First-principles data

CrBrCl2 in C2/m was studied in r2SCAN+U+rVV10, where its net spin moment equals 0.75 μB/atom.
Pd2CuAu2 in C2/m was studied in DFT-r2SCAN, where its EFG tensor eigenvalue V_zz for Cu equals -0.37 ×10²¹ V/m², its quadrupole asymmetry parameter for copper equals 0.14, its magnitude of C_Q(Cu) equals 1.96 MHz and its highest nuclear quadrupole resonance frequency of copper equals 0.982 MHz.
Ca2ZnRhO6 in P21/c was studied in DFT-r2SCAN, where its compression modulus equals 151 GPa.
Within DFT-r2SCAN, Mg3CdZn2Se6 in Cm is found to have an effective mass of electrons of 0.17 m₀.
Within r2SCAN+rVV10, Rb2NbCl4F2 in C2/m is found to have a maximum integrated spin magnetization within an atomic sphere of 0.41 Bohr magnetons.
Sm2O2Se in P-3m1 was studied in DFT-r2SCAN, where its average on-site force constant of Sm equals 203 N/m, its average on-site force constant of O equals 151 N/m and its average on-site force constant of Se equals 109 N/m.
Within DFT-PBEsol, B6AsN5 in P31m is found to have a refractive index difference n_e − n_o of 0.056.
Cd12Zn4TeS15 in R3m was studied in r2SCANh, where its calculated energy gap equals 2.15 eV.